AgPdF3 [P2_1/m]
functional: DFT (r2SCAN)
unit-cell volume (Z = 2): 141.0 Å³
volume per atom: 14.10 Å³

Sr2PdH6 [I4/mmm]
functional: DFT (r2SCAN)
unit-cell volume: 208.6 Å³
number of formula units Z: 2

Cs2PbCd2Se4 [C2/m]
functional: PET-OMAD-S+D3(BJ) (machine-learned potential)
unit-cell volume: 538.9 Å³
number of atoms in the cell: 18
volume per atom: 29.94 Å³

Hf2W [C2/m]
functional: PET-OMat-S (machine-learned potential)
unit-cell volume (12 atoms): 239.3 Å³